Computed values

| Compound | Symmetry | Theory | Magnetisation μ0M [T] |
|---|---|---|---|
| CsCeF6 | P42/m | r²SCAN | 0.070 |